Simulation summary

At the r2SCAN level, Sr2AgGa3Al4 (P-4m2) shows a resistivity–mean free path product along the worst axis of 73.0 ×10⁻¹⁶ Ω m². At the r2SCAN level, CaYPt (No. 62) shows a resistivity–mean free path product along the worst axis of 33.8 ×10⁻¹⁶ Ω m².